Calculated properties

[r2SCAN meta-GGA] Co1 Na2 Ni1 O4 in P2/m, no. 10: unit cell volume (8 atoms) = 76.16 Å³
[GGA-PBEsol] Mg2PbGePAs3 in P1: conventional cell volume = 208.2 Å³, number of formula units Z = 1, volume per atom = 26.03 Å³